First-principles data

compound & symmetry & theory & unit cell volume [Å³] & number of formula units Z \\
\hline
RbCsO & F-43m & HSE06 & 343.3 & 4 \\